First-principles data

crystal, space group, case, functional, highest power factor over relaxation time (300 K) [×10¹⁰ W/(m K² s)], highest power factor over relaxation time (600 K) [×10¹⁰ W/(m K² s)], highest power factor over relaxation time (900 K) [×10¹⁰ W/(m K² s)]
tetragonal AsBaFZn, P4/nmm, electrons in the conduction band, HSE06+SOC, 4.4, 10, 16